Calculations on cubic CsAt (space group Pm$\bar{3}$m) with r2SCAN+rVV10 yield a Cs–At nearest-neighbor distance of 4.02 angstrom.
With r²SCAN, we obtain for tetragonal Y-Sc-Ni-Ru compound YScNiRu (space group P4mm) a Sc–Ru nearest-neighbor distance of 2.75 angstrom, a Sc–Ni nearest-neighbor distance of 2.77 angstrom and an Y–Ru nearest-neighbor distance of 2.92 angstrom.
Calculations on monoclinic rubidium potassium sodium bromide (Rb$_3$KNa$_2$Br$_6$) (space group C2/m) with r2SCAN+rVV10 yield a Na–Br nearest-neighbor distance of 3.01 angstrom, a K–Br nearest-neighbor distance of 3.20 angstrom and a Rb–Br nearest-neighbor distance of 3.31 angstrom.
Calculations on tetragonal lanthanum gallium germanide (La$_8$GaGe$_5$) (space group I$\bar{4}$) with r²SCAN yield a La–Ge nearest-neighbor distance of 3.08 angstrom and a La–Ga nearest-neighbor distance of 3.12 angstrom.
Calculations on orthorhombic Ba-Al compound BaAl$_2$ (space group Imma) with r²SCAN yield a nearest-neighbour Al–Al distance of 2.81 angstrom and a Ba–Al nearest-neighbor distance of 3.36 angstrom.
Calculations on hexagonal calcium iron nitride (Ca$_3$FeN$_3$) (space group P6$_3$/m) with r²SCAN yield a Fe–N nearest-neighbor distance of 1.76 angstrom and a Ca–N nearest-neighbor distance of 2.44 angstrom.
With r2SCAN+rVV10, we obtain for CsGaAl2I8 (space group R-3) an Al–I nearest-neighbor distance of 2.54 angstrom, a Ga–I nearest-neighbor distance of 3.26 angstrom and a Cs–I nearest-neighbor distance of 4.10 angstrom.
With r²SCAN, we obtain for hexagonal Ca-Y-Pt-Sn compound CaYPt$_4$Sn$_2$ (space group P$\bar{6}$m2) a Pt–Sn nearest-neighbor distance of 2.70 angstrom, an Y–Pt nearest-neighbor distance of 2.99 angstrom and a Ca–Pt nearest-neighbor distance of 3.04 angstrom.
With r2SCAN+U, we obtain for Rh2O3(II)-type Fe$_2$O$_3$ (space group Pbcn) a Fe–O nearest-neighbor distance of 1.96 angstrom.
Calculations on tetragonal Ni-Pd-Ag compound NiPd$_2$Ag (space group P4/mmm) with r²SCAN yield a Ni–Pd nearest-neighbor distance of 2.57 angstrom and a nearest-neighbour Ag–Ag distance of 2.80 angstrom.
Calculations on Sr3Sn2 (space group P4/mbm) with r²SCAN yield a nearest-neighbour Sn–Sn distance of 2.94 angstrom and a Sr–Sn nearest-neighbor distance of 3.50 angstrom.
With r2SCAN+rVV10, we obtain for Hg4TeSe2S (space group I-42m) a Hg–S nearest-neighbor distance of 2.56 angstrom, a Hg–Se nearest-neighbor distance of 2.67 angstrom and a Hg–Te nearest-neighbor distance of 2.80 angstrom.
Calculations on ScHf2Ni3 (space group P4/mmm) with r²SCAN yield a Hf–Ni nearest-neighbor distance of 2.64 angstrom and a Sc–Ni nearest-neighbor distance of 2.85 angstrom.
With r²SCAN, we obtain for orthorhombic Ta-W-Ni compound TaWNi$_6$ (space group Pmm2) a nearest-neighbour Ni–Ni distance of 2.45 angstrom, a Ta–Ni nearest-neighbor distance of 2.51 angstrom and a W–Ni nearest-neighbor distance of 2.51 angstrom.
With r²SCAN, we obtain for Zr3PtO (space group Cmcm) a Zr–O nearest-neighbor distance of 2.30 angstrom and a Zr–Pt nearest-neighbor distance of 2.76 angstrom.
With r2SCAN+rVV10, we obtain for orthorhombic lanthanum copper tin selenide (LaCuSnSe$_3$) (space group Cmcm) a Cu–Se nearest-neighbor distance of 2.45 angstrom, a La–Se nearest-neighbor distance of 2.98 angstrom and a Sn–Se nearest-neighbor distance of 3.03 angstrom.
With r²SCAN, we obtain for rhombohedral Mg-Rh-Zn-Ga compound MgRh$_2$Zn$_2$Ga$_2$ (space group R$\bar{3}$m) a Rh–Ga nearest-neighbor distance of 2.48 angstrom, a Rh–Zn nearest-neighbor distance of 2.58 angstrom and a Mg–Zn nearest-neighbor distance of 2.74 angstrom.
Calculations on monoclinic tantalum vanadium ruthenium antimonide (TaVRu$_2$Sb$_2$) (space group Pm) with r²SCAN yield a V–Ru nearest-neighbor distance of 2.59 angstrom, a Ru–Sb nearest-neighbor distance of 2.60 angstrom and a Ta–Ru nearest-neighbor distance of 2.64 angstrom.
With r²SCAN, we obtain for tetragonal Ba-Ag-Au-Ga compound Ba$_2$Ag$_3$AuGa$_4$ (space group P$\bar{4}$m2) an Ag–Ga nearest-neighbor distance of 2.65 angstrom, an Au–Ga nearest-neighbor distance of 2.65 angstrom and a Ba–Ag nearest-neighbor distance of 3.54 angstrom.
With r²SCAN, we obtain for Ni4Sn3Sb (space group Pmm2) a nearest-neighbour Ni–Ni distance of 2.50 angstrom, a Ni–Sb nearest-neighbor distance of 2.58 angstrom and a Ni–Sn nearest-neighbor distance of 2.59 angstrom.
With r²SCAN, we obtain for monoclinic Ca-Ag-Bi compound Ca$_4$AgBi (space group C2/c) a Ca–Ag nearest-neighbor distance of 3.07 angstrom and a Ca–Bi nearest-neighbor distance of 3.25 angstrom.
With r²SCAN, we obtain for orthorhombic Ca-Mg-Au-Ga compound CaMgAuGa (space group Cmc2$_1$) an Au–Ga nearest-neighbor distance of 2.68 angstrom, a Mg–Au nearest-neighbor distance of 2.71 angstrom and a Ca–Au nearest-neighbor distance of 2.95 angstrom.
With r²SCAN, we obtain for Cs2Pu2F7 (space group Cmmm) a Pu–F nearest-neighbor distance of 2.42 angstrom and a Cs–F nearest-neighbor distance of 2.87 angstrom.
Calculations on orthorhombic sodium cobalt titanium fluoride (Na$_2$CoTiF$_8$) (space group Cmmm) with r2SCAN+U yield a Ti–F nearest-neighbor distance of 1.86 angstrom, a Co–F nearest-neighbor distance of 1.88 angstrom and a Na–F nearest-neighbor distance of 2.19 angstrom.
With r²SCAN, we obtain for Zr2Ti2C3 (space group C2/m) a Ti–C nearest-neighbor distance of 2.12 angstrom and a Zr–C nearest-neighbor distance of 2.29 angstrom.
With r2SCAN+U, we obtain for trigonal strontium manganese iridium oxide (SrMnIrO$_6$) (space group P312) a Mn–O nearest-neighbor distance of 1.90 angstrom, an Ir–O nearest-neighbor distance of 1.93 angstrom and a Sr–O nearest-neighbor distance of 2.51 angstrom.
With r²SCAN, we obtain for rhombohedral Sc-Rh-Zn compound Sc$_4$Rh$_2$Zn (space group R$\bar{3}$m) a Sc–Rh nearest-neighbor distance of 2.73 angstrom and a Sc–Zn nearest-neighbor distance of 2.84 angstrom.
Calculations on orthorhombic Ni-Ru-Ir compound Ni$_2$RuIr$_2$ (space group Immm) with r²SCAN yield a Ni–Ir nearest-neighbor distance of 2.49 angstrom and a Ni–Ru nearest-neighbor distance of 2.62 angstrom.
With r²SCAN, we obtain for hexagonal zirconium tin nitride (Zr$_2$SnN) (space group P6$_3$/mmc) a Zr–N nearest-neighbor distance of 2.28 angstrom and a Zr–Sn nearest-neighbor distance of 3.07 angstrom.
With r2SCAN+rVV10, we obtain for Li3SmTb2Te6 (space group C2/m) a Li–Te nearest-neighbor distance of 3.01 angstrom, a Tb–Te nearest-neighbor distance of 3.08 angstrom and a Sm–Te nearest-neighbor distance of 3.12 angstrom.
Calculations on orthorhombic titanium vanadium boride (TiVB$_4$) (space group Immm) with r²SCAN yield a nearest-neighbour B–B distance of 1.73 angstrom, a Ti–B nearest-neighbor distance of 2.33 angstrom and a V–B nearest-neighbor distance of 2.33 angstrom.
With r²SCAN, we obtain for hexagonal niobium manganese phosphide (NbMnP) (space group P$\bar{6}$2m) a Mn–P nearest-neighbor distance of 2.36 angstrom and a Nb–P nearest-neighbor distance of 2.60 angstrom.